DFT results

[r2SCAN] MgVN2 [P2/c]: m_h at 4° to [001] = 0.50 m_e, m_h* (∥ b) = 2.4 m_e, m_h* (4° from a*) = 3.1 m_e
[r²SCAN+U] BaCF2MnO3 [P6_3/m, #176]: hole eff. mass (ab plane) = 33 m_e
[r²SCAN+rVV10] At3Fr2K [P-3m1, #164]: hole eff. mass (ab plane) = 3.3 m_e, hole eff. mass (c direction) = 3.4 m_e
[r²SCAN+rVV10] CsCuLa2S3Se [Cmcm, #63]: m_h* along a = 0.97 m_e, hole eff. mass (c direction) = 3.1 m_e, m_h* (∥ b) = 17 m_e
[r²SCAN+U] YNiPuO6 [P-31c]: hole eff. mass (ab plane) = 9.6 m_e
[r²SCAN+U] GdLiMnO3 [Cmcm, #63]: hole eff. mass (c direction) = 0.74 m_e, m_h* along a = 1.7 m_e, m_h* (∥ b) = 40 m_e
[r2SCAN] Na4SeS [P4/mmm]: hole eff. mass (ab plane) = 2.1 m_e, hole eff. mass (c direction) = 5.1 m_e
[r²SCAN+rVV10] AlAs3Cl4S5 [P2_1/m, #11]: m_h* along a = 2.4 m_e, m_h* (∥ b) = 5.6 m_e, effective hole mass along the ab-plane normal = 31 m_e
[r²SCAN+rVV10] O2SeTl6 [P31m, #157]: hole eff. mass (ab plane) = 0.49 m_e, hole eff. mass (c direction) = 0.34 m_e
[r²SCAN+rVV10] Bi2CaCdCs2 [P-4m2, #115]: hole eff. mass (ab plane) = 0.55 m_e, hole eff. mass (c direction) = 2.9 m_e
[r²SCAN+rVV10] I6SbSrTl [P312, #149]: hole eff. mass (ab plane) = 0.89 m_e, hole eff. mass (c direction) = 1.8 m_e
[r2SCAN] Li2NaSe4U [I4/mmm, #139]: hole eff. mass (ab plane) = 0.81 m_e, hole eff. mass (c direction) = 0.61 m_e
[r²SCAN+rVV10] C22H18N4O2 [P-1]: hole mass 24° off [1−11] = 16 m_e, hole mass 8° off [11−1] = 44 m_e
[r²SCAN+rVV10] BiAsS3 [Pnma]: hole eff. mass (c direction) = 0.95 m_e, m_h* (∥ b) = 1.0 m_e, m_h* along a = 1.2 m_e
[r²SCAN+rVV10] Tl2CdBr2Cl2 [Ama2]: hole eff. mass (c direction) = 0.80 m_e, m_h* (∥ b) = 0.88 m_e, m_h* along a = 1.3 m_e
[r2SCAN] K3O12S3Yb [Cc, #9]: hole mass 10° off [101] = 22 m_e, hole effective mass along [10−1] = 33 m_e
[r²SCAN+rVV10] Bi2InRb3S6 [C2/m, #12]: m_h* (∥ b) = 0.93 m_e, effective hole mass along a direction 2° from the a axis = 0.99 m_e, hole eff. mass (2° from ab-plane normal) = 13 m_e
[r²SCAN+U] YFeO3 [P63/mmc]: hole eff. mass (ab plane) = 4.7 m_e, hole eff. mass (c direction) = 4.0 m_e
[r2SCAN] ZrGe2O6 [C2/c]: hole eff. mass (c direction) = 2.0 m_e, m_h* (∥ b) = 3.6 m_e
[r²SCAN+rVV10] CaCuSbTe3 [P2_1/m, #11]: m_h* (∥ b) = 0.27 m_e, hole eff. mass (8° from ab-plane normal) = 22 m_e, effective hole mass along a direction 8° from the a axis = 45 m_e
[r2SCAN] SrSnV2O8 [P-3m1]: hole eff. mass (ab plane) = 1.5 m_e
[r²SCAN+U] MgCoSnF6 [P312]: hole eff. mass (ab plane) = 2.0 m_e, hole eff. mass (c direction) = 1.8 m_e